First-principles data

* zircon-type HfO4Si, hole-type charge carriers: PBEsol on HSE06 bands (remark: Along at least one direction, the mobility isn't converged; The power factor isn't converged with the carriers' mesh of wavevectors) 300 K effective density of states of the band 17 ×10¹⁹ per cm³, model-predicted Seebeck coefficient α at a doping level of 1e18 cm⁻³ and T = 300 K 590 uV/K, modeled maximum power factor at 300 K 3.9 μW/(cm K²), high-frequency dielectric constant ε∞ 3.50, static dielectric constant ε0 12.3, highest phonon energy ħω_max 138 meV